Computed values

| crystal | space group | theory | result |
|---|---|---|---|
| cubic Cs2I6Ni | Fm-3m | DFT (r2SCAN) | cell volume V (Z = 4) 1479 Å³ |
| LaCoPtSi2 | P4/nmm | r2SCAN+rVV10 | unit cell volume 170.9 Å³; number of atoms in the cell 10 |
| hexagonal AlTiW | P-6m2 | DFT (PBEsol) | volume of the unit cell (3 atoms) 46.61 Å³; volume per atom 15.54 Å³ |
| orthorhombic B5Ir3Mo2 | Imm2 | DFT (r2SCAN) | unit cell volume 212.0 Å³; number of atoms in the cell 20; volume per atom 10.60 Å³ |
| cubic Ag2Ge3Li3 | Pn-3m | DFT (r2SCAN) | unit cell volume 259.5 Å³; number of atoms in the cell 16 |
| hexagonal NSSc2 | P63/mmc | PET-OMat-S (machine-learned potential) | unit-cell volume 116.0 Å³; number of atoms in the cell 8 |
| triclinic MoNbTa4 | P-1 | PET-OMat-S (machine-learned potential) | cell volume V (Z = 1) 107.0 Å³ |
| Cr5Rh6Sb | C2/m | DFT (r2SCAN) | cell volume V (24 atoms) 339.6 Å³ |
| orthorhombic Hg3S2Se | Imm2 | DFT (PBEsol) | unit cell volume (Z = 2) 317.6 Å³ |
| Mn5Al2Si3 | P4mm | DFT (r2SCAN) | cell volume (10 atoms) 134.0 Å³; volume per atom 13.40 Å³ |
| tetragonal Pt8Sb | I4/mmm | DFT (PBEsol) | unit cell volume (Z = 2) 279.7 Å³ |
| tetragonal B4CO4 | I-4 | SCAN | unit cell volume 119.5 Å³; number of formula units Z 2 |
| orthorhombic Fe2InTh2 | Cmmm | DFT (r2SCAN) | unit cell volume 232.3 Å³; number of formula units Z 2 |
| Fe2ScNbO6 | P1 | r2SCAN+U | volume of the unit cell (10 atoms) 113.3 Å³ |
| monoclinic As2Bi3Ca3PS3 | Cm | hybrid DFT (HSE06) | cell volume V (Z = 2) 610.6 Å³ |
| tetragonal ReTa4 | I4/m | DFT (r2SCAN) | cell volume V 173.0 Å³; number of atoms in the cell 10 |
| tetragonal NbO6SnSr2 | P4/mmm | PW91 | volume of the conventional unit cell 141.6 Å³; number of formula units Z 1 |
| tetragonal Bi3ClO2S2 | P4/nmm | r2SCAN+rVV10 | unit cell volume (Z = 2) 327.8 Å³; volume per atom 20.49 Å³ |
| monoclinic Cd4S3Se | Cm | DFT (PBEsol) | cell volume V 406.8 Å³; number of formula units Z 2 |
| Cu2CdSnS2Te2 | Fmm2 | PET-OMat-S (machine-learned potential) | cell volume V (32 atoms) 835.9 Å³ |
| hexagonal CGa2Ti6 | P-62m | DFT (LDA) | cell volume (Z = 1) 126.0 Å³ |
| orthorhombic Mg6O8Pt | Cmcm | hybrid DFT (HSE06) | cell volume V 599.4 Å³; number of atoms in the cell 60 |
| tetragonal Ba2Cu2O2Se2Zn | I4/mmm | hybrid DFT (HSE06) | cell volume V 333.9 Å³; number of formula units Z 2 |
| monoclinic Cu3Hg2 | C2/m | HISS | volume of the unit cell 155.9 Å³; number of atoms in the cell 10; volume per atom 15.59 Å³ |